Calculated properties

BaO₃Si [C2/c] by r²SCAN -> 1D u_rms(Ba) at 298 K 0.087 Å, 1D u_rms(Si) at 298 K 0.078 Å, 1D u_rms(O) at 298 K 0.100 Å
CaMgPSbSr [Cmc2₁] by r2SCAN+rVV10 -> 1D u_rms(Sr) at 298 K 0.110 Å, 1D u_rms(Ca) at 298 K 0.104 Å, 1D u_rms(Mg) at 298 K 0.101 Å, 1D u_rms(Sb) at 298 K 0.093 Å, 1D u_rms(P) at 298 K 0.100 Å
InCrO3 [R-3] by r2SCAN+U -> 1D u_rms(In) at 298 K 0.062 Å, 1D u_rms(Cr) at 298 K 0.055 Å, 1D u_rms(O) at 298 K 0.069 Å
Ni₅Si [Cmmm] by r²SCAN -> 1D u_rms(Ni) at 298 K 0.067 Å, 1D u_rms(Si) at 298 K 0.071 Å
LiFe2F6 [P42nm] by r2SCAN+U -> 1D u_rms(Li) at 298 K 0.126 Å, 1D u_rms(Fe) at 298 K 0.083 Å, 1D u_rms(F) at 298 K 0.108 Å
BNi₃ [Cmcm] by r²SCAN -> 1D u_rms(Ni) at 298 K 0.071 Å, 1D u_rms(B) at 298 K 0.087 Å
Rb2TlBi [P21/m] by r2SCAN+rVV10 -> 1D u_rms(Rb) at 298 K 0.188 Å, 1D u_rms(Tl) at 298 K 0.182 Å, 1D u_rms(Bi) at 298 K 0.171 Å
F₆Ga₃O₆RbSe₂ [P6₃mc] by r²SCAN -> 1D u_rms(Rb) at 298 K 0.210 Å, 1D u_rms(Ga) at 298 K 0.089 Å, 1D u_rms(Se) at 298 K 0.093 Å, 1D u_rms(O) at 298 K 0.118 Å, 1D u_rms(F) at 298 K 0.118 Å